Computed values

Task: estimate the r2SCAN+rVV10 result for VAu₅BeSb₃ in Cm.
Answer: energy of formation -0.07 eV/atom

Task: estimate the r2SCAN result for Au₂InGa₂ in P6₃/mmc.
Answer: rms displacement along one axis at 298 K (Au) 0.104 Å, rms displacement along one axis at 298 K (In) 0.109 Å and rms displacement along one axis at 298 K (Ga) 0.108 Å

Task: estimate the r2SCAN result for YMg₁₄Zr in P6̄m2.
Answer: site moments (Y) 0.16 μB and site moments (Zr) 0.49 μB

Task: estimate the r2SCAN with HSE06 band edges result for O_P in pseudocubic Si₃P₄ in P4̄3m (Δμ at the growth limit of lowest defect ΔH_f).
Answer: formation energy with Fermi level at valence band top (charge +1) 1.87 eV, formation energy with Fermi level at valence band top (charge 0) 2.52 eV and formation energy with Fermi level at valence band top (charge -1) 3.47 eV

Q: What does r2SCAN give for InGeTe3 in P-31m?
A: The electronic permittivity by r2SCAN is 12.97.

Q: What does r2SCAN give for scheelite thorium germanate?
A: The energy of formation is -3.01 eV/atom.

Task: estimate the r2SCAN+rVV10 result for Pm-3m TmIn3(110) on Pnma NdGaO3(001) (remark: this method failed a lab check: work of separation).
Answer: work of separation 1.81 J/m²

Task: estimate the r2SCAN result for Ta₂Mo₁₃ in P1̄.
Answer: states at the Fermi level 0.46 per eV per atom

Task: estimate the r2SCAN result for CsUIrO₆ in Imma.
Answer: energy above hull 18 meV/atom, cohesive energy 5.53 eV/atom, density 7.25 g/cm³ and formation energy with spin-orbit coupling -2.208 eV/atom

Task: estimate the r2SCAN+rVV10 and HSE06 result for KGdGeS₄ in P2₁.
Answer: static permittivity 9.4

Task: estimate the r2SCAN result for ordered Sr₀.₅Ca₁.₅Au in C2/m.
Answer: volume 32.0 Å³/atom

Task: estimate the r2SCAN result for NiPtCuZn in F4̄3m.
Answer: unscreened plasma energy of free electrons 5.40 eV, lowest plasmon 14.16 eV, plasmonic quality −ε1/ε2 at 633 nm 0.22, sunlight absorbed by an opaque piece 37 %, daylight through a 10 nm film 22 % and mean interband ε2 from 800 to 2500 nm 34